Calculated properties

## trigonal Be₂CdMgS₄ (space group P3m1, no. 156)
PBEsol results
elastic stiffness c13: 47.12 GPa
elastic stiffness c33: 171.0 GPa
elastic stiffness c44: 9.57 GPa
Hill-averaged Poisson ratio: 0.368
longitudinal sound speed in the polycrystalline material: 5.573 km s⁻¹
transverse acoustic velocity v_T in polycrystalline form: 2.543 km s⁻¹

## Hf2VRu (space group P4/mmm), on the lattice of Hf2TaRu
PBEsol results
elastic stiffness c13: 84.71 GPa
elastic stiffness c33: 175.2 GPa
elastic stiffness c44: 68.58 GPa
Hill-averaged Poisson ratio: 0.281
longitudinal sound speed in the polycrystalline material: 4.296 km s⁻¹
transverse acoustic velocity v_T in polycrystalline form: 2.372 km s⁻¹

## trigonal KRhSe₂ (space group P-3m1, no. 164)
PBEsol results
elastic stiffness c13: 33.67 GPa
elastic stiffness c33: 84.94 GPa
elastic stiffness c44: 27.17 GPa
Hill-averaged Poisson ratio: 0.276
longitudinal sound speed in the polycrystalline material: 4.253 km s⁻¹
transverse acoustic velocity v_T in polycrystalline form: 2.367 km s⁻¹

## hexagonal Ba₂I₆Sr (space group P-62m, no. 189)
PBEsol results
elastic stiffness c13: 19.65 GPa
elastic stiffness c33: 34.27 GPa
elastic stiffness c44: 15.74 GPa
Hill-averaged Poisson ratio: 0.308
longitudinal sound speed in the polycrystalline material: 2.814 km s⁻¹
transverse acoustic velocity v_T in polycrystalline form: 1.483 km s⁻¹

## rhombohedral Co₃NiPd (space group R3m, no. 160)
PBEsol results
elastic stiffness c13: 130.1 GPa
elastic stiffness c33: 410.1 GPa
elastic stiffness c44: 87.30 GPa
largest local spin magnetic moment μ_spin: 1.801 μB
Hill-averaged Poisson ratio: 0.299

## tetragonal CuMnPt₂Sn₂Ti₂ (space group P-4m2, no. 115)
r2SCAN results
remark: doubtful
elastic stiffness c13: 135.0 GPa
elastic stiffness c33: 168.1 GPa
elastic stiffness c44: 51.01 GPa
largest local spin magnetic moment μ_spin: 3.654 μB
Hill-averaged Poisson ratio: 0.382
longitudinal sound speed in the polycrystalline material: 4.236 km s⁻¹

## tetragonal Co₂FeGa₂Ir₂Zn (space group P4/mmm, no. 123), 2:2 superlattice
LDA results
elastic stiffness c13: 198.3 GPa
elastic stiffness c33: 342.4 GPa
elastic stiffness c44: 132.7 GPa
largest local spin magnetic moment μ_spin: 2.771 μB
orbital moment of the most magnetic element: 0.062 μB
Hill-averaged Poisson ratio: 0.317

## hexagonal CdNaP (space group P6₃/mmc, no. 194)
PBEsol+D3(BJ) results
remark: doubtful: it relaxed to a cell whose proportions differ from the given one's by over 8%
elastic stiffness c13: 26.34 GPa
elastic stiffness c33: 25.28 GPa
elastic stiffness c44: 24.89 GPa
Hill-averaged Poisson ratio: 0.250
longitudinal sound speed in the polycrystalline material: 4.064 km s⁻¹
transverse acoustic velocity v_T in polycrystalline form: 2.345 km s⁻¹

## Na2InAlS4 (space group I-4)
r2SCAN results
elastic stiffness c13: 32.51 GPa
elastic stiffness c33: 29.74 GPa
elastic stiffness c44: 21.29 GPa
Hill-averaged Poisson ratio: 0.344
longitudinal sound speed in the polycrystalline material: 4.349 km s⁻¹
transverse acoustic velocity v_T in polycrystalline form: 2.119 km s⁻¹

## BaAuSn (space group P-6m2)
PBEsol results
elastic stiffness c13: 36.42 GPa
elastic stiffness c33: 33.35 GPa
elastic stiffness c44: 25.67 GPa
Hill-averaged Poisson ratio: 0.295
longitudinal sound speed in the polycrystalline material: 2.856 km s⁻¹
transverse acoustic velocity v_T in polycrystalline form: 1.540 km s⁻¹

## tetragonal Al₄As₂GaSb₃ (space group I-4m2, no. 119)
PBEsol results
elastic stiffness c13: 44.54 GPa
elastic stiffness c33: 87.49 GPa
elastic stiffness c44: 40.17 GPa
Hill-averaged Poisson ratio: 0.270
Vickers hardness H_V from an empirical formula: 4.850 GPa
longitudinal sound speed in the polycrystalline material: 4.860 km s⁻¹

## Ti2MoCu (space group P4/mmm)
PBEsol results
elastic stiffness c13: 105.5 GPa
elastic stiffness c33: 230.2 GPa
elastic stiffness c44: 36.59 GPa
Hill-averaged Poisson ratio: 0.365
longitudinal sound speed in the polycrystalline material: 5.520 km s⁻¹
transverse acoustic velocity v_T in polycrystalline form: 2.544 km s⁻¹